Calculated properties

Task: estimate the r2SCAN+rVV10 with HSE06 band edges result for the point defect As$_{\mathrm{Te}}$ in BiGaTe (space group Cm) (site 2a at 0.25 0 0.68, in the growth that favours it most).
Answer: formation energy ΔE$_f$ with the Fermi level at the center of the bandgap 0.49 eV

Q: What does r2SCAN with HSE06 band edges give for the point defect N$_{\mathrm{O}}$ in Sr$_2$Ti$_3$O$_8$ (space group C2/m) (site 4i at 0.09 0 0.4, in the growth that favours it most)?
A: The formation energy ΔE$_f$ with the Fermi level at the center of the bandgap is 1.99 eV.

Q: What does r2SCAN with HSE06 band edges give for the point defect V$_{\mathrm{H}}$ in MgMoO$_4$·H$_2$O (space group P-1) (site 2i at 0.42 0.91 0.81, in the growth that favours it most)?
A: The formation energy ΔE$_f$ with the Fermi level at the center of the bandgap is 1.51 eV.

Q: What does r2SCAN with HSE06 band edges give for the point defect Mg$_{\mathrm{Y}}$ in yttrium orthovanadate (space group Cmcm) (in the growth that favours it most)?
A: The formation energy ΔE$_f$ with the Fermi level at the center of the bandgap is 0.93 eV.